Calculated properties

Mo3TiN4 in Pm-3m by PET-OMat-S (machine-learned potential) => volume of the conventional unit cell 80.16 Å³, number of atoms in the cell 8
rock salt uranium antimonide by HSE => volume of the unit cell (8 atoms) 260.3 Å³
Cs4HfSnCl12 in R-3m by GGA-PBEsol => cell volume (hexagonal axes) 1657 Å³, number of atoms in the cell 54
Sc2O in P6_3mc, hexagonal by HSE => unit-cell volume (6 atoms) 93.09 Å³, volume per atom 15.52 Å³
CoNi4Al5 in P3m1, trigonal by DFT-LDA => cell volume 120.9 Å³, number of atoms in the cell 10
Co6HfZrTiSi6 in Fmm2 by HSE03 => unit cell volume (60 atoms) 771.1 Å³
Cd3BeS4 in I-42m, tetragonal by HSE => volume of the unit cell 353.1 Å³, number of formula units Z 2
Sc5ZrZn4 in P4/mmm, tetragonal by r²SCAN => volume of the conventional unit cell (Z = 1) 196.0 Å³
LiMgPtSn in F-43m, cubic by PET-OMat-S (machine-learned potential) => unit cell volume (Z = 4) 272.7 Å³, volume per atom 17.04 Å³
Pd3Au3Sn2 in Pmm2, orthorhombic by GGA-PBE => unit cell volume 145.1 Å³, number of formula units Z 1
Li2SrCaP2 in P-3m1 by r²SCAN => cell volume 123.8 Å³, number of formula units Z 1, volume per atom 20.63 Å³
YCo2In in Pmma, orthorhombic by r²SCAN => cell volume 145.2 Å³, number of formula units Z 2
HfRhIrIn in F-43m, cubic by r²SCAN => volume of the unit cell (16 atoms) 269.6 Å³, volume per atom 16.85 Å³
NaBaP in P-62m, hexagonal by r2SCAN+rVV10 => conventional cell volume (Z = 3) 252.3 Å³
Ag3ScGeO5 in R-3m, rhombohedral by r²SCAN => unit cell volume (hexagonal axes) 784.2 Å³, number of formula units Z 6
Rb2KTeH in P4/mmm, tetragonal by GGA-PBEsol => volume of the unit cell (5 atoms) 162.7 Å³
chalcopyrite CuInSe2 in I-42d by GGA-PBEsol => volume of the conventional unit cell (Z = 4) 386.1 Å³
B2 YAu in Pm-3m, cubic by CHGNet 0.3.0 (machine-learned potential) => conventional cell volume 47.14 Å³, number of atoms in the cell 2
ScMgAlO4 in Imma, orthorhombic by DFT-LDA => unit-cell volume 291.7 Å³, number of formula units Z 4, volume per atom 10.42 Å³
Ti2Pt in C2/m by SOGGA => volume of the unit cell 92.14 Å³, number of formula units Z 2
HfZnGa in P-62m, hexagonal by GGA-PBEsol => unit cell volume 148.0 Å³, number of formula units Z 3, volume per atom 16.45 Å³
Tl2Nb2O7 in Fd-3m, cubic by r²SCAN => cell volume V 1200 Å³, number of formula units Z 8, volume per atom 13.64 Å³
HfZrTi2O8 in Pm by GGA-PBEsol => cell volume 220.2 Å³, number of atoms in the cell 12
Y6Bi3SbAs2 in C2/m, monoclinic by r2SCAN+rVV10 => cell volume (24 atoms) 684.0 Å³
TiW2 in Fd-3m, cubic by MACE-MPA-0 (machine-learned potential) => cell volume (24 atoms) 418.8 Å³, volume per atom 17.45 Å³
6H-perovskite LaBa3Ru2O9 by MACE-MPA-0 (machine-learned potential) => cell volume V 474.7 Å³, number of formula units Z 2, volume per atom 15.82 Å³
Zn4Sn3GeN8 in P1, triclinic by r2SCAN+D3(BJ)-ATM => unit cell volume 205.1 Å³, number of formula units Z 1
RuSi (ruthenium monosilicide) in P4/nmm, tetragonal by PET-OMat-S (machine-learned potential) => unit cell volume 53.70 Å³, number of atoms in the cell 4, volume per atom 13.43 Å³
normal spinel Mg2TiO4 in Fd-3m by PET-OMat-S+D3(BJ) (machine-learned potential) => conventional cell volume (56 atoms) 592.5 Å³
LiMn3Ge2Te6 in R-3m by r²SCAN => unit cell volume (hexagonal axes) 904.7 Å³, number of formula units Z 3, volume per atom 25.13 Å³
BaPbTi2O6 in Imm2, orthorhombic by DFT-LDA => conventional cell volume (Z = 2) 244.3 Å³
Rb4US5 in I4, tetragonal by r2SCAN+rVV10 => volume of the unit cell 637.6 Å³, number of atoms in the cell 20